ordered SrPt<sub>2</sub>Sn<sub>1.5</sub>Ge<sub>0.5</sub> in #115; DFT-r2SCAN; imaginary part of the interband dielectric function at 0.5 eV: 46; imaginary part of the interband dielectric function at 0.75 eV: 60; imaginary part of the interband dielectric function at 1 eV: 44; imaginary part of the interband dielectric function at 1.25 eV: 27; imaginary part of the interband dielectric function at 1.5 eV: 21; imaginary part of the interband dielectric function at 2 eV: 12
PdCo<sub>2</sub>Ti in #123; DFT-r2SCAN; imaginary part of the interband dielectric function at 3 eV: 20; imaginary part of the interband dielectric function at 5 eV: 6.4
In<sub>3</sub>Cu<sub>2</sub>RhLa<sub>3</sub> in #189; DFT-r2SCAN; imaginary part of the interband dielectric function at 3 eV: 11; imaginary part of the interband dielectric function at 5 eV: 6.7
InSbSe<sub>4</sub> in #10; r2SCAN+rVV10; imaginary part of the interband dielectric function at 0.5 eV: 2.3; imaginary part of the interband dielectric function at 0.75 eV: 6.3; imaginary part of the interband dielectric function at 1 eV: 8.5; imaginary part of the interband dielectric function at 1.25 eV: 8.0; imaginary part of the interband dielectric function at 1.5 eV: 8.5; imaginary part of the interband dielectric function at 2 eV: 4.3
Mg3HfPt4 in Pmma; DFT-r2SCAN; imaginary part of the interband dielectric function at 3 eV: 11; imaginary part of the interband dielectric function at 5 eV: 7.0
Ca2SnSbN in P4/mmm; DFT-r2SCAN; imaginary part of the interband dielectric function at 3 eV: 9.2; imaginary part of the interband dielectric function at 5 eV: 8.0
PdRh<sub>3</sub>V<sub>2</sub> in #65; DFT-r2SCAN; imaginary part of the interband dielectric function at 3 eV: 25; imaginary part of the interband dielectric function at 5 eV: 6.4
Al<sub>3</sub>Pt<sub>4</sub>ScSr<sub>2</sub> in #115; DFT-r2SCAN; imaginary part of the interband dielectric function at 0.5 eV: 78; imaginary part of the interband dielectric function at 0.75 eV: 49; imaginary part of the interband dielectric function at 1 eV: 28; imaginary part of the interband dielectric function at 1.25 eV: 23; imaginary part of the interband dielectric function at 1.5 eV: 22; imaginary part of the interband dielectric function at 2 eV: 12